r2SCAN gives Li2NiPdCd2In2 (P-4m2) a volume per atom of 16.5 Å3/atom.
r2SCAN gives Rb2In3 intermetallic (I4/mmm) a hole effective mass in the ab plane of 0.81 m0 and an effective mass of holes in the c direction of 2.6 m0.
HSE06 gives a defect pair of an oxygen monovacancy and hydrogen in an interstitial position (V(O)–H(i)) in α-quartz GeO2 (P3121) (remark: v_O–H_i(+3) may not be converged; shallow levels aren't counted) a maximum stable defect charge q of 3 e.
r2SCAN gives HfZr12Al3 intermetallic (P4/mmm) a second-order elastic constant C11 of 133 GPa, a second-order elastic constant C12 of 75.7 GPa, a second-order elastic constant C13 of 79.5 GPa, a second-order elastic constant C33 of 144 GPa, a second-order elastic constant C44 of 67.3 GPa and a second-order elastic constant C66 of 73.4 GPa.
TPSS predicts that Ga3Al2P4As (R3m) has a hole eff. mass (directional harmonic avg.) of 0.246 m0.
HSE06+BSE gives SO3 (P21/c) an electron–hole binding energy of the lowest direct excitonic state of 2.233 eV, a lowest bright exciton energy of 5.808 eV, an absorption edge at α = 10 μm⁻¹ of 5.663 eV, a reflectance at 589 nm of 6.724 % and a n(589 nm) of 1.700.
HSE06 with spin–orbit coupling predicts that free holes in lead palladium fluoride PbPdF4 (I4/mcm) has an absolute Seebeck coefficient S(T = 600 K) at doping level N = 1e+18 cm⁻³ of 620 μV K⁻¹, an absolute Seebeck coefficient S(T = 600 K) at doping level N = 1e+19 cm⁻³ of 422 μV K⁻¹, an absolute Seebeck coefficient S(T = 600 K) at doping level N = 1e+20 cm⁻³ of 231 μV K⁻¹ and an absolute Seebeck coefficient S(T = 600 K) at doping level N = 1e+21 cm⁻³ of 85 μV K⁻¹.
HSE06 gives a neutral barium monovacancy (V(Ba)) in BaZn3Ga4 intermetallic (P4/mmm) (32-atom supercell) a density of electronic states g(E) within roughly 0.4 eV on either side of the Fermi level of 0.351 states/eV per atom.